compound  symmetry  case  functional  result
SrYAgTe3  Pnma  at 300 K  r2SCAN+rVV10  median phonon group velocity (heat-carrying modes, κ_max direction) 1.2 km/s; τ_median of heat carriers along the axis of largest κ 9.7 ps
BaMgAg2In  I-4m2  -  PET-MAD-S 1.6 (machine-learned potential)  lowest optical phonon frequency at Γ (imaginary shown as negative) 71.81 1/cm